TlV2Cl8 (C2/m, #12) by r²SCAN+U+rVV10 => plasma frequency 0.63 eV, rms electron group velocity at EF 0.97 ×10⁵ m/s, interconnect figure of merit ρλ 130 ×10⁻¹⁶ Ω m², minimum plasma energy ħω_p 0.24 eV, maximum plasma energy ħω_p 0.88 eV, ρ0λ along the best axis 74.5 ×10⁻¹⁶ Ω m²